According to r2SCAN+rVV10, AgCd2GaS2Se2 [Pm] has an E above hull of 114 meV atom⁻¹, a cohesive energy (E_coh) of 3.11 eV/atom, a DOS at the Fermi level of 0.04 per eV per atom, a bare electronic specific heat coefficient γ of 0.80 mJ/(mol K²) and a volumetric mass density of 5.18 g cm⁻³.
According to r²SCAN, Cu3S24Ta14 [P1] has an E above hull of 0.0 meV atom⁻¹, a cohesive energy (E_coh) of 5.90 eV/atom, a DOS at the Fermi level of 0.24 per eV per atom, a bare electronic specific heat coefficient γ of 23.0 mJ/(mol K²), a volumetric mass density of 7.88 g cm⁻³ and a heat of formation with spin-orbit effects included of -1.160 eV/atom.
According to r²SCAN, InPaPt6 [P4/mmm] has an E above hull of 0.0 meV atom⁻¹, a cohesive energy (E_coh) of 6.17 eV/atom, a DOS at the Fermi level of 0.05 per eV per atom, a bare electronic specific heat coefficient γ of 0.96 mJ/(mol K²), a volumetric mass density of 18.45 g cm⁻³ and a heat of formation with spin-orbit effects included of -0.795 eV/atom.
According to r²SCAN, HN3U2 [C2/m] has an E above hull of 0.0 meV atom⁻¹, a cohesive energy (E_coh) of 6.02 eV/atom, a DOS at the Fermi level of 0.52 per eV per atom, a bare electronic specific heat coefficient γ of 7.44 mJ/(mol K²), a volumetric mass density of 11.48 g cm⁻³ and a heat of formation with spin-orbit effects included of -1.481 eV/atom.
At the r²SCAN level, Co2PdPt3 [P-3m1] shows an E above hull of 47 meV atom⁻¹, a cohesive energy (E_coh) of 5.19 eV/atom, a DOS at the Fermi level of 0.80 per eV per atom, a bare electronic specific heat coefficient γ of 11.28 mJ/(mol K²), a volumetric mass density of 15.92 g cm⁻³ and a heat of formation with spin-orbit effects included of -0.077 eV/atom.
According to r²SCAN, Ba2Rh5Sb4 [Fmmm] has an E above hull of 92 meV atom⁻¹, a cohesive energy (E_coh) of 4.42 eV/atom, a DOS at the Fermi level of 0.57 per eV per atom, a bare electronic specific heat coefficient γ of 14.7 mJ/(mol K²), a volumetric mass density of 8.30 g cm⁻³ and a heat of formation with spin-orbit effects included of -0.651 eV/atom.
According to r²SCAN, Co2Si7Y3 [Cmmm] has an E above hull of 47 meV atom⁻¹, a cohesive energy (E_coh) of 5.17 eV/atom, a DOS at the Fermi level of 0.46 per eV per atom, a bare electronic specific heat coefficient γ of 13.1 mJ/(mol K²) and a volumetric mass density of 4.89 g cm⁻³.
According to r²SCAN, AlGaTh [P-6m2] has an E above hull of 0.0 meV atom⁻¹, a cohesive energy (E_coh) of 4.77 eV/atom, a DOS at the Fermi level of 0.18 per eV per atom, a bare electronic specific heat coefficient γ of 1.29 mJ/(mol K²), a volumetric mass density of 8.01 g cm⁻³ and a heat of formation with spin-orbit effects included of -0.657 eV/atom.
At the r²SCAN level, La2TiZnAs2O2 [P-4m2] shows an E above hull of 94 meV atom⁻¹, a cohesive energy (E_coh) of 5.31 eV/atom, a DOS at the Fermi level of 0.48 per eV per atom, a bare electronic specific heat coefficient γ of 9.04 mJ/(mol K²) and a volumetric mass density of 6.15 g cm⁻³.
At the r²SCAN level, UCoSiC [P4/nmm] shows an E above hull of 24 meV atom⁻¹, a cohesive energy (E_coh) of 6.08 eV/atom, a DOS at the Fermi level of 0.12 per eV per atom, a bare electronic specific heat coefficient γ of 1.08 mJ/(mol K²), a volumetric mass density of 10.17 g cm⁻³ and a heat of formation with spin-orbit effects included of -0.493 eV/atom.
According to r2SCAN+rVV10, As2La6Se3Si [C2/m] has an E above hull of 7 meV atom⁻¹, a cohesive energy (E_coh) of 5.64 eV/atom, a DOS at the Fermi level of 0.33 per eV per atom, a bare electronic specific heat coefficient γ of 9.4 mJ/(mol K²) and a volumetric mass density of 5.95 g cm⁻³.
At the r2SCAN+rVV10 level, Ba8GaN2 [C2/m] shows an E above hull of 86 meV atom⁻¹, a cohesive energy (E_coh) of 3.12 eV/atom, a DOS at the Fermi level of 0.37 per eV per atom, a bare electronic specific heat coefficient γ of 9.6 mJ/(mol K²) and a volumetric mass density of 3.51 g cm⁻³.
At the r²SCAN level, Al3Ti4V [Pmma] shows an E above hull of 10 meV atom⁻¹, a cohesive energy (E_coh) of 4.63 eV/atom, a DOS at the Fermi level of 0.50 per eV per atom, a bare electronic specific heat coefficient γ of 9.44 mJ/(mol K²) and a volumetric mass density of 4.15 g cm⁻³.
According to r2SCAN+rVV10, EuRbS4Si [P212121] has an E above hull of 0.0 meV atom⁻¹, a cohesive energy (E_coh) of 4.42 eV/atom, a DOS at the Fermi level of 0.20 per eV per atom, a bare electronic specific heat coefficient γ of 3.29 mJ/(mol K²) and a volumetric mass density of 3.58 g cm⁻³. As measured, EuRbS4Si (orthorhombic) has a density of 3.628 g/cm³ (X-ray density).
At the r²SCAN level, CuGe2PdSr [I-4m2] shows an E above hull of 13 meV atom⁻¹, a cohesive energy (E_coh) of 4.06 eV/atom, a DOS at the Fermi level of 0.46 per eV per atom, a bare electronic specific heat coefficient γ of 5.35 mJ/(mol K²) and a volumetric mass density of 6.97 g cm⁻³.
According to r²SCAN, Cu2Ge2Sc [P4/nmm] has an E above hull of 92 meV atom⁻¹, a cohesive energy (E_coh) of 4.27 eV/atom, a DOS at the Fermi level of 0.30 per eV per atom, a bare electronic specific heat coefficient γ of 3.60 mJ/(mol K²) and a volumetric mass density of 6.68 g cm⁻³.
At the r²SCAN level, AlFe4Ti3 [P4/mmm] shows an E above hull of 68 meV atom⁻¹, a cohesive energy (E_coh) of 4.76 eV/atom, a DOS at the Fermi level of 0.35 per eV per atom, a bare electronic specific heat coefficient γ of 6.56 mJ/(mol K²) and a volumetric mass density of 6.62 g cm⁻³.
At the r²SCAN level, CrIr5V2 [Pbam] shows an E above hull of 19 meV atom⁻¹, a cohesive energy (E_coh) of 6.53 eV/atom, a DOS at the Fermi level of 0.43 per eV per atom, a bare electronic specific heat coefficient γ of 8.16 mJ/(mol K²), a volumetric mass density of 16.81 g cm⁻³ and a heat of formation with spin-orbit effects included of -0.473 eV/atom.
According to r²SCAN, CuPdTi2 [Pmmm] has an E above hull of 65 meV atom⁻¹, a cohesive energy (E_coh) of 4.65 eV/atom, a DOS at the Fermi level of 0.70 per eV per atom, a bare electronic specific heat coefficient γ of 6.60 mJ/(mol K²) and a volumetric mass density of 7.46 g cm⁻³.
At the r2SCAN+rVV10 level, AuRuTe4 [P2/m] shows an E above hull of 67 meV atom⁻¹, a cohesive energy (E_coh) of 3.60 eV/atom, a DOS at the Fermi level of 0.38 per eV per atom, a bare electronic specific heat coefficient γ of 5.40 mJ/(mol K²), a volumetric mass density of 8.53 g cm⁻³ and a heat of formation with spin-orbit effects included of -0.175 eV/atom.
At the r2SCAN+rVV10 level, Cr2InTe4 [Fd-3m] shows an E above hull of 21 meV atom⁻¹, a cohesive energy (E_coh) of 3.31 eV/atom, a DOS at the Fermi level of 0.31 per eV per atom, a bare electronic specific heat coefficient γ of 5.11 mJ/(mol K²), a volumetric mass density of 5.99 g cm⁻³ and a heat of formation with spin-orbit effects included of -0.422 eV/atom.
According to r²SCAN, Hf4CN3 [R-3m] has an E above hull of 23 meV atom⁻¹, a cohesive energy (E_coh) of 7.65 eV/atom, a DOS at the Fermi level of 0.26 per eV per atom, a bare electronic specific heat coefficient γ of 4.96 mJ/(mol K²), a volumetric mass density of 13.48 g cm⁻³ and a heat of formation with spin-orbit effects included of -1.715 eV/atom.
At the r²SCAN level, Ag5SnZn2 [I4/mmm] shows an E above hull of 95 meV atom⁻¹, a cohesive energy (E_coh) of 2.50 eV/atom, a DOS at the Fermi level of 0.26 per eV per atom, a bare electronic specific heat coefficient γ of 4.80 mJ/(mol K²), a volumetric mass density of 9.41 g cm⁻³ and a heat of formation with spin-orbit effects included of 0.068 eV/atom.
At the r²SCAN level, SrCaAu3 [Cmcm] shows an E above hull of 6 meV atom⁻¹, a cohesive energy (E_coh) of 3.65 eV/atom, a DOS at the Fermi level of 0.38 per eV per atom, a bare electronic specific heat coefficient γ of 4.45 mJ/(mol K²), a volumetric mass density of 9.35 g cm⁻³ and a heat of formation with spin-orbit effects included of -0.810 eV/atom.